Calculated properties

Q: What does DFT-PBEsol give for zinc-blende GeC [F-43m]?
A: The mean linear thermal expansion coefficient at 300 K is 3.484 10⁻⁶/K, the mean Grüneisen parameter at 300 K is 0.841, the heat capacity at constant pressure at 300 K is 33.08 J/(mol K) and the entropy at 298.15 K is 28.82 J/(mol K).

Task: estimate the PET-OMAD-S (machine-learned potential) result for w-BN [P63mc].
Answer: lowest optical phonon at the zone centre (negative if imaginary) 446.0 cm⁻¹, mean linear thermal expansion coefficient at 300 K 1.838 10⁻⁶/K, thermal expansion coefficient across the c axis at 300 K 1.580 10⁻⁶/K, thermal expansion coefficient along the c axis at 300 K 2.353 10⁻⁶/K, mean Grüneisen parameter at 300 K 0.836 and heat capacity at constant pressure at 300 K 17.088 J/(mol K)
Measurements on it find a linear thermal expansion coefficient of 2.7 10⁻⁶/K (wurtzite, 296 K), a linear thermal expansion coefficient of 2.3 10⁻⁶/K (wurtzite, in the basal plane, 300 K), a linear thermal expansion coefficient of 2.7 10⁻⁶/K (wurtzite, along c, 300 K) and a heat capacity of 16.45 J/(mol K) (w-BN, wurtzite, 298.15 K, adiabatic calorimetry).

Task: estimate the PBEsol, harmonic result for Ti2O3(C4O4) [Cmmm].
Answer: ratio of the lowest phonon gap's upper edge to its lower (1 if there is no gap) by PBEsol 1.21, zero-point energy by PBEsol 105.2 meV per atom and vibrational entropy at 298 K by PBEsol 202 J/(mol K)

Task: estimate the a learned potential, harmonic, at constant volume, on a structure that the potential relaxed and DFT didn't result for Ta2ZrH3 [#166] (element: H).
Answer: harmonic heat capacity at 298 K by a learned potential 77.4 J/(mol K)